Computed values

At the r²SCAN + SOC level, C16H14ClNO (P2_1, No. 4) shows a r2SCAN+SOC band gap of 4.11 eV.